DFT results

Calculations on Sc5Ni2RhIn2 (P4/mbm) with r2SCAN yield an EFG Vzz (Ni) of -3.72 ×10²¹ V/m², a ηQ(Ni) of 0.56, an abs(CQ) for Ni of 14.6 MHz, a highest ν_NQR(Ni) of 7.65 MHz, an EFG Vzz (Rh) of -1.28 ×10²¹ V/m² and a ηQ(Rh) of 0.00.

Calculations on Ba2NF (R3m) with r2SCAN yield an EFG Vzz (N) of 0.41 ×10²¹ V/m², a ηQ(N) of 0.00, an abs(CQ) for N of 0.203 MHz, a highest ν_NQR(N) of 0.153 MHz, an EFG Vzz (F) of -0.35 ×10²¹ V/m² and a ηQ(F) of 0.00.

Calculations on C14H21NO3 (P21) with r2SCAN+rVV10 yield an EFG Vzz (N) of 2.52 ×10²¹ V/m², a ηQ(N) of 0.30, an abs(CQ) for N of 1.25 MHz and a highest ν_NQR(N) of 1.03 MHz.

With r2SCAN+rVV10, we obtain for Pr3CCl5 (C2/c) an EFG Vzz (C) of 0.63 ×10²¹ V/m² and a ηQ(C) of 0.12.

With r2SCAN+rVV10, we obtain for BaZr2Bi2 (I4/mmm) an EFG Vzz (Ba) of -4.81 ×10²¹ V/m², a ηQ(Ba) of 0.02, an abs(CQ) for Ba of 27.4 MHz, a highest ν_NQR(Ba) of 13.7 MHz, an EFG Vzz (Zr) of 4.94 ×10²¹ V/m² and a ηQ(Zr) of 0.26.

Calculations on YCoRuP2 (I-4m2) with r2SCAN yield an EFG Vzz (Ru) of -0.82 ×10²¹ V/m², a ηQ(Ru) of 0.00, an abs(CQ) for Ru of 9.09 MHz, a highest ν_NQR(Ru) of 2.73 MHz, an EFG Vzz (P) of 4.82 ×10²¹ V/m² and a ηQ(P) of 0.26.

With r2SCAN, we obtain for RbSrAlF6 (Imma) an EFG Vzz (Rb) of -4.55 ×10²¹ V/m², a ηQ(Rb) of 0.83, an abs(CQ) for Rb of 14.7 MHz, a highest ν_NQR(Rb) of 8.14 MHz, an EFG Vzz (Sr) of 8.04 ×10²¹ V/m² and a ηQ(Sr) of 0.67.

With r2SCAN+U+rVV10, we obtain for FeSn2(BO3)2 (C2/m) an EFG Vzz (Fe) of 14.3 ×10²¹ V/m², a ηQ(Fe) of 0.93, an EFG Vzz (Sn) of -25.7 ×10²¹ V/m², a ηQ(Sn) of 0.18, an EFG Vzz (B) of 2.72 ×10²¹ V/m² and a ηQ(B) of 0.01.

Calculations on Ca2NiSn2 (Pmmn) with r2SCAN yield an EFG Vzz (Ni) of 2.45 ×10²¹ V/m², a ηQ(Ni) of 0.54, an abs(CQ) for Ni of 9.60 MHz and a highest ν_NQR(Ni) of 5.03 MHz.

With r2SCAN+U, we obtain for Mg2FeO3 (Cm) an EFG Vzz (Fe) of 17.3 ×10²¹ V/m² and a ηQ(Fe) of 0.11.

With r2SCAN+rVV10, we obtain for Hg(ClO4)2·6H2O (P-3m1) an EFG Vzz (H) of 3.97 ×10²¹ V/m², a ηQ(H) of 0.11, an abs(CQ) for H of 0.274 MHz, a highest ν_NQR(H) of 0.213 MHz, an EFG Vzz (Cl) of -0.192 ×10²¹ V/m² and a ηQ(Cl) of 0.00.

Calculations on Sr2Pd6GeBi (C2/m) with r2SCAN yield an EFG Vzz (Sr) of 1.15 ×10²¹ V/m², a ηQ(Sr) of 0.05, an abs(CQ) for Sr of 8.47 MHz, a highest ν_NQR(Sr) of 1.41 MHz, an EFG Vzz (Ge) of -12.3 ×10²¹ V/m² and a ηQ(Ge) of 0.44.